Compound & Symmetry & Method & Result \\
\hline
TaCo$_{24}$Se$_{50}$ & P$\bar{3}$m1 & r2SCAN+rVV10 & unit-cell volume 1354 Å³; number of atoms in the cell 75 \\
Ga$_{3}$Ag$_{2}$Sr & P6/mmm & r2SCAN & unit-cell volume 120.8 Å³; number of formula units Z 1 \\
Cs$_{3}$SbO$_{4}$ & P2$_{1}$/m & r2SCAN & unit-cell volume 406.2 Å³; number of atoms in the cell 16; volume per atom 25.39 Å³ \\
IrUGe & Pnma & r2SCAN & unit-cell volume (Z = 4) 228.4 Å³; volume per atom 19.03 Å³ \\
GaIn$_{4}$PAs$_{4}$ & Imm2 & PBEsol & unit-cell volume 529.1 Å³; number of formula units Z 2 \\
AgNSe$_{2}$ & Imm2 & PBE+D3(BJ) & unit-cell volume (Z = 2) 156.1 Å³; volume per atom 19.52 Å³ \\
BiCuS$_{2}$ & P3m1 & rev-vdW-DF2 & unit-cell volume (Z = 1) 93.39 Å³ \\
HgPb$_{4}$Se$_{3}$Te$_{2}$ & R3m & PBEsol & unit-cell volume (hexagonal axes) 870.5 Å³; number of formula units Z 3 \\